Computed values

Formula & Symmetry & Functional & Remark & Highest zone-center phonon frequency [cm-1] \\
\hline
GaZnRh$_4$Sc$_2$ & P4/mmm & r2SCAN & without LO-TO splitting & 300 \\